Compound; Space group; System; Theory; Remark; Result
Y2SSe2; Immm; -; PET-MAD-S 1.6+D3(BJ) (machine-learned potential); without LO-TO splitting; highest zone-center phonon 272 cm⁻¹
(11-20) YScO2 surface; R-3m; 10.6 Å thick film; r2SCAN+D3(BJ)-ATM; doubtful: it includes the strain energy of another functional's geometry; surface energy 1.3 J/m²
BaLa2Cu6; P6/mmm; -; r2SCAN; -; "nearest neighbours (Cu–Cu) 2.42 Å; nearest neighbours (La–Cu) 3.19 Å; nearest neighbours (Ba–Cu) 3.24 Å"
Rb4KPu3O12; Im-3m; -; r2SCAN shifted to the HSE06 gap; -; "refractive index at long wavelengths 2.10; electronic permittivity 4.43; refractive index at 589 nm 2.29; onset of direct absorption at 1 per μm 2.49 eV; computed onset above band gap 0.27 eV; onset of direct absorption at 10 per μm 2.69 eV"
2H-MoS2; -; substitutional O impurity at the S site paired with the H interstitial; r2SCAN; -; "binding energy (positive if they attract) (O_S(0) + H_i(+1) → O_S–H_i(+1)) 0.94 eV; binding energy (positive if they attract) (O_S(0) + H_i(0) → O_S–H_i(0)) 0.77 eV"
BiCu7O12; Im-3; -; r2SCAN; -; "energy above hull 29 meV/atom; cohesive energy 3.87 eV/atom; density 7.30 g/cm³; formation energy with spin-orbit coupling -0.665 eV/atom"
Mg2CdZnO4; Pmn21; -; r2SCAN; -; "shear modulus 38 GPa; Young's modulus 104 GPa"
hexagonal C(0001)/hexagonal BN(0001); -; -; r2SCAN+rVV10; this method failed a lab check: work of separation; work of separation 0.425 J/m²